r2SCAN+rVV10 gives MnTe₃ in P2₁/c a unit cell volume (Z = 8) of 941.4 Å³.

r2SCAN meta-GGA predicts that Mn₆B₂C in C2/m has a unit cell volume of 184.7 Å³ and a number of formula units Z of 2.